Computed values

According to r2SCAN, Mg7Au2Ga (space group P3m1) has a convex hull distance ΔE_hull of 56 meV atom⁻¹, a cohesive energy per atom of 2.49 eV atom⁻¹, a DOS(EF) of 0.35 per eV per atom, a γ_band of 8.2 mJ/(mol K²), a ρ of 5.07 g/cm³ and a DFT+SOC formation energy of -0.341 eV atom⁻¹.
At the r2SCAN level, YRh2PtB (space group P4/mmm, no. 123) shows a molar heat capacity at constant volume at 50 K of 38.0 J/(mol K), a molar heat capacity at constant volume at 100 K of 75.0 J/(mol K), a molar heat capacity at constant volume at 200 K of 100.0 J/(mol K), a molar heat capacity at constant volume at 298 K of 110.5 J/(mol K), a molar heat capacity at constant volume at 600 K of 120.5 J/(mol K) and a molar heat capacity at constant volume at 1000 K of 123.0 J/(mol K).
At the r2SCAN level, beta-Zr (space group Im-3m, no. 229) shows a convex hull distance ΔE_hull of 131 meV atom⁻¹, a cohesive energy per atom of 5.56 eV atom⁻¹, a DOS(EF) of 1.69 per eV per atom, a γ_band of 3.98 mJ/(mol K²) and a ρ of 6.61 g/cm³. In experiments on it, the density is 6.47 g/cm³ (β, bcc, high-temperature phase, actual measurement temperature unclear). In experiments on Zr (P63/mmc), the Sommerfeld coefficient is 2.91 mJ/(mol K²). In experiments on Zr (α, P63/mmc), the cohesive energy is 141.6 kcal/mol (standard sublimation enthalpy).
At the PBEsol+DMFT level, Co2Pt2NiAl (space group P4mm) shows a γel of 73.92 mJ/(mol K²).
According to PBEsol+DMFT, a thin (100)-oriented layer of HfMn2P2 (about 8 Å thick (on the ordered crystal's own axes), with Re for the outermost Mn) has a γel of 10.175 mJ/(mol K²).
According to r2SCAN, harmonic, at constant volume, CsY2F7 (space group Cmmm, no. 65) has a harmonic heat capacity at 298 K by r2SCAN of 220 J/(mol K).
At the r2SCAN level, Ca5YIn6 (space group Immm, no. 71) shows a convex hull distance ΔE_hull of 6 meV atom⁻¹, a cohesive energy per atom of 3.00 eV atom⁻¹, a DOS(EF) of 0.47 per eV per atom, a γ_band of 13.3 mJ/(mol K²) and a ρ of 4.85 g/cm³.
According to PBEsol+DMFT, Co5In (space group P-62m, no. 189) has a γel of 85.80 mJ/(mol K²).